{"formula": "CaPtAl6", "sg": "P4/mmm", "xc": "DFT-r2SCAN", "Ca 3d contribution to N(E_F) in states per eV per Ca atom": 0.27, "Pt 5d contribution to N(E_F) in states per eV per Pt atom": 0.094, "Al 3p contribution to N(E_F) in states per eV per Al atom": 0.30}
{"formula": "Y4Ga2C", "sg": "I4/mmm", "xc": "DFT-r2SCAN", "Y 4d contribution to N(E_F) in states per eV per Y atom": 0.089, "Ga 4s contribution to N(E_F) in states per eV per Ga atom": 0.001, "Ga 4p contribution to N(E_F) in states per eV per Ga atom": 0.084, "C 2p contribution to N(E_F) in states per eV per C atom": 0.009}
{"formula": "Cu5Zn7Ga", "sg": "Imm2", "xc": "DFT-r2SCAN", "Cu 3d contribution to N(E_F) in states per eV per Cu atom": 0.051, "Zn 3d contribution to N(E_F) in states per eV per Zn atom": 0.004, "Ga 4s contribution to N(E_F) in states per eV per Ga atom": 0.039, "Ga 4p contribution to N(E_F) in states per eV per Ga atom": 0.38}
{"formula": "La3Ag2Ga4", "sg": "C2/m", "xc": "DFT-r2SCAN", "La 5d contribution to N(E_F) in states per eV per La atom": 0.94, "La 4f contribution to N(E_F) in states per eV per La atom": 0.073, "Ag 4d contribution to N(E_F) in states per eV per Ag atom": 0.053, "Ga 4s contribution to N(E_F) in states per eV per Ga atom": 0.027, "Ga 4p contribution to N(E_F) in states per eV per Ga atom": 0.28}
{"formula": "CaCu2As2", "sg": "I4/mmm", "xc": "DFT-r2SCAN", "Ca 3d contribution to N(E_F) in states per eV per Ca atom": 0.23, "Cu 3d contribution to N(E_F) in states per eV per Cu atom": 0.12, "As 4s contribution to N(E_F) in states per eV per As atom": 0.051, "As 4p contribution to N(E_F) in states per eV per As atom": 0.46}
{"formula": "Ca2InSbAs", "sg": "P2_1/m", "xc": "r²SCAN+rVV10", "Ca 3d contribution to N(E_F) in states per eV per Ca atom": 0.093, "In 5s contribution to N(E_F) in states per eV per In atom": 0.067, "In 5p contribution to N(E_F) in states per eV per In atom": 0.17, "Sb 5s contribution to N(E_F) in states per eV per Sb atom": 0.031, "Sb 5p contribution to N(E_F) in states per eV per Sb atom": 0.26, "As 4s contribution to N(E_F) in states per eV per As atom": 0.002}
{"formula": "Sc4RhPdGa2", "sg": "R-3m", "xc": "DFT-r2SCAN", "Sc 3d contribution to N(E_F) in states per eV per Sc atom": 0.53, "Rh 4d contribution to N(E_F) in states per eV per Rh atom": 0.57, "Pd 4d contribution to N(E_F) in states per eV per Pd atom": 0.28, "Ga 4s contribution to N(E_F) in states per eV per Ga atom": 0.034, "Ga 4p contribution to N(E_F) in states per eV per Ga atom": 0.44}
{"formula": "Cu4Au3Ga2", "sg": "C2/m", "xc": "DFT-r2SCAN", "Cu 3d contribution to N(E_F) in states per eV per Cu atom": 0.093, "Au 5d contribution to N(E_F) in states per eV per Au atom": 0.081, "Ga 4s contribution to N(E_F) in states per eV per Ga atom": 0.095, "Ga 4p contribution to N(E_F) in states per eV per Ga atom": 0.36}
{"formula": "Ni12Al3Ge", "sg": "P4/mmm", "xc": "DFT-r2SCAN", "Ni 3d contribution to N(E_F) in states per eV per Ni atom": 0.66, "Al 3p contribution to N(E_F) in states per eV per Al atom": 0.15, "Ge 4s contribution to N(E_F) in states per eV per Ge atom": 0.037, "Ge 4p contribution to N(E_F) in states per eV per Ge atom": 0.19}
{"formula": "Hf2Zn3Al", "sg": "Fmmm", "xc": "DFT-r2SCAN", "Hf 5d contribution to N(E_F) in states per eV per Hf atom": 0.88, "Zn 3d contribution to N(E_F) in states per eV per Zn atom": 0.017, "Al 3p contribution to N(E_F) in states per eV per Al atom": 0.15}
{"formula": "Ti3Te4", "sg": "P63/m", "xc": "r²SCAN+rVV10", "Ti 3d contribution to N(E_F) in states per eV per Ti atom": 0.85, "Te 5s contribution to N(E_F) in states per eV per Te atom": 0.003, "Te 5p contribution to N(E_F) in states per eV per Te atom": 0.064}
{"formula": "Ta2Co3Ru", "sg": "P6_3/mmc", "xc": "DFT-r2SCAN", "Ta 5d contribution to N(E_F) in states per eV per Ta atom": 1.13, "Co 3d contribution to N(E_F) in states per eV per Co atom": 1.25, "Ru 4d contribution to N(E_F) in states per eV per Ru atom": 0.62}